Computed values

At the PET-OMAD-S (machine-learned potential) level, Ag2HgSnSSe3 (Cm) shows a lowest optical phonon frequency at Γ (imaginary shown as negative) of 23.15 cm⁻¹.
At the vdW-DF3-opt1 level, Cs2AgAuTe2 (P-6m2) shows a lowest optical phonon frequency at Γ (imaginary shown as negative) of 33.29 cm⁻¹.
At the GGA-PBEsol level, Sc2O2Se (P-3m1) shows a lowest optical phonon frequency at Γ (imaginary shown as negative) of 150.0 cm⁻¹, an orientationally averaged electronic relative permittivity εr,∞ of 7.353 and a direction-averaged n(0) of 2.712.
At the PET-OMat-S (machine-learned potential) level, BaSr2Ag4 (Immm) shows a lowest optical phonon frequency at Γ (imaginary shown as negative) of 44.02 cm⁻¹.
According to r²SCAN, BaCa2SeO6 (R-3) (+2% (0001) biaxial strain, out-of-plane dimension fixed) has a lowest optical phonon frequency at Γ (imaginary shown as negative) of 86.22 cm⁻¹, an orientationally averaged electronic relative permittivity εr,∞ of 3.546, a direction-averaged n(0) of 1.883 and a ne − no of -0.010.
According to PET-OMat-S (machine-learned potential), Ti2Ni3Al (P4/mmm) has a lowest optical phonon frequency at Γ (imaginary shown as negative) of 58.70 cm⁻¹.
According to MEAM (force field), gamma′-TiNi3 has a lowest optical phonon frequency at Γ (imaginary shown as negative) of 199.5 cm⁻¹.
At the GGA-PBEsol level, K2CaTa2O7 (I4/mmm) shows a lowest optical phonon frequency at Γ (imaginary shown as negative) of -97.61 cm⁻¹, an orientationally averaged electronic relative permittivity εr,∞ of 4.175, a direction-averaged n(0) of 2.043 and a ne − no of -0.129.
At the GGA-PBEsol level, K2PbSnAs2 (P3m1) shows a lowest optical phonon frequency at Γ (imaginary shown as negative) of 31.79 cm⁻¹.
According to PET-OMat-S+D3(BJ) (machine-learned potential), Al3GaInN5 (Imm2) has a lowest optical phonon frequency at Γ (imaginary shown as negative) of -159.3 cm⁻¹.
At the GGA-PBEsol level, V2S3 (R-3c) shows a lowest optical phonon frequency at Γ (imaginary shown as negative) of 139.5 cm⁻¹.
According to MACE-MPA-0 (machine-learned potential), WPtCu (P4/nmm) (biaxial ε∥ = -1%, (110) plane) has a lowest optical phonon frequency at Γ (imaginary shown as negative) of 40.81 cm⁻¹.